crystal & space group & theory & remark & total spin moment per formula unit [μB] \\
\hline
orthorhombic SrY$_2$CrN$_4$ & Cmcm & r²SCAN & - & 0.00 \\
Cu2WO4 & I41/a & r2SCAN+U & - & 0.00 \\
stannite-type Cu$_2$FeGeSe$_4$ & - & r²SCAN & - & 0.00 \\
monoclinic Cu2 K2 Se4 U1 & C2/m, No. 12 & r2SCAN+rVV10 & - & 0.00 \\
rhombohedral CsKH$_2$ & R-3m & r2SCAN+rVV10 & - & 0.00 \\
tetragonal Cs$_4$IrO$_4$ & I4/m & r2SCAN+rVV10 & - & 0.00 \\
monoclinic Y$_7$Mg$_3$Ge$_8$ & P2$_1$ & r²SCAN & - & 0.00 \\
cubic Co$_2$ZrGe & Fm-3m & r²SCAN & - & 2.0 \\
monoclinic LaTh$_3$C$_4$ & Cm & r2SCAN+rVV10 & the magnetic order is undecided & 0.71 \\
tetragonal CsLi(BF$_4$)$_2$ & P-4 & r²SCAN & - & 0.00 \\
tetragonal Li$_2$GaVO$_4$ & I-4m2 & r2SCAN+U & the magnetic order is undecided & 0.00 \\
rhombohedral Rb$_4$NaPa$_3$Se$_8$ & R-3m & r2SCAN+rVV10 & - & 0.00 \\
orthorhombic Cs$_2$CuCrO$_4$ & Cmc2$_1$ & PBE+U & another spin order may be lower & 1.00 \\
K3AlF6 & Fm-3m & r2SCAN0 & - & 0.00 \\
perovskite KVF$_3$ & - & PBEsol & not the ground state & 3.0 \\
alpha-CuAlCl$_4$ & - & r2SCAN+rVV10 & - & 0.00 \\